{"formula": "potassium sodium tungsten oxide (KNa₃WO₅)", "sg": "C2/m, No. 12", "xc": "r2SCAN", "elastic constant (C46) [GPa]": -1.5}